Heusler TiCo2Al, -1% uniaxial strain along [110]; SevenNet-l3i5 (machine-learned potential); minimum optical phonon frequency ω_min at the Γ point (imaginary modes negative): 148.9 cm-1
Ca4N2ClI (P-6m2); PET-OMat-S (machine-learned potential); minimum optical phonon frequency ω_min at the Γ point (imaginary modes negative): 60.16 cm-1
HfTiMoNi (P4mm); HSE06 hybrid DFT; minimum optical phonon frequency ω_min at the Γ point (imaginary modes negative): 72.09 cm-1
HfFe5 (F-43m), at 5 GPa; CHGNet 0.3.0 (machine-learned potential); minimum optical phonon frequency ω_min at the Γ point (imaginary modes negative): 70.96 cm-1
L12 Pt3Ni; EAM (force field); minimum optical phonon frequency ω_min at the Γ point (imaginary modes negative): 105.8 cm-1
TiSe (P6_3/mmc), +1% uniaxial strain along [0001], other dimensions held; PET-OMAD-S (machine-learned potential); minimum optical phonon frequency ω_min at the Γ point (imaginary modes negative): 173.4 cm-1
RbCsHg2As2 (P-3m1); HSE06 hybrid DFT; minimum optical phonon frequency ω_min at the Γ point (imaginary modes negative): 29.06 cm-1
Rb2SeSO5 (P1); MACE-MPA-0 (machine-learned potential); minimum optical phonon frequency ω_min at the Γ point (imaginary modes negative): 38.87 cm-1
Ge3Si7 (Imm2), -0.5% uniaxial strain along [010]; HSE06 hybrid DFT; minimum optical phonon frequency ω_min at the Γ point (imaginary modes negative): 84.68 cm-1
TiNbSn2As2 (P4mm); r2SCAN meta-GGA; minimum optical phonon frequency ω_min at the Γ point (imaginary modes negative): 45.48 cm-1
Ti3Pt4 (I4/mmm); MACE-MPA-0 (machine-learned potential); minimum optical phonon frequency ω_min at the Γ point (imaginary modes negative): 59.75 cm-1
NiGeO3 (R-3); GGA-PBEsol; minimum optical phonon frequency ω_min at the Γ point (imaginary modes negative): 172.2 cm-1
WPtAg (P4/nmm), -2.4% biaxial strain in the (001) plane; PET-OMat-S (machine-learned potential); minimum optical phonon frequency ω_min at the Γ point (imaginary modes negative): 40.61 cm-1
YIn2Al (P4/mmm); vdW-DF2; minimum optical phonon frequency ω_min at the Γ point (imaginary modes negative): 71.85 cm-1
wurtzite AlP (P63mc), at 6 GPa; r2SCAN meta-GGA; minimum optical phonon frequency ω_min at the Γ point (imaginary modes negative): 101.3 cm-1; directionally averaged lattice thermal conductivity κL at room temperature: 98.19 W/(m K); in-plane (⊥ c) lattice thermal conductivity at room temperature: 98.42 W/(m K); lattice thermal conductivity parallel to c (300 K): 97.73 W/(m K); κl,avg (300 K, no isotope scattering): 98.19 W/(m K); vs measured: AlP (F-43m) at ambient pressure: thermal conductivity = 90 W/(m K) (300 K); AlP (sphalerite, F-43m) at ambient pressure: thermal conductivity = 92 W/(m K) (300 K); AlP (zincblende, F-43m) at ambient pressure: thermal conductivity = 0.9 W/(cm K), or 90 W/(m K)
RuCu2Al (F-43m); r2SCAN meta-GGA; minimum optical phonon frequency ω_min at the Γ point (imaginary modes negative): 177.5 cm-1